DFT results

Formula, Symmetry, Theory, Result
Nb2PtGa, Pmmm, DFT (r2SCAN), states at Fermi level with spin-orbit coupling 0.64 per eV per atom
TaVPt2, Cmmm, DFT (r2SCAN), states at Fermi level with spin-orbit coupling 0.51 per eV per atom; cohesive energy with spin-orbit coupling 6.27 eV/atom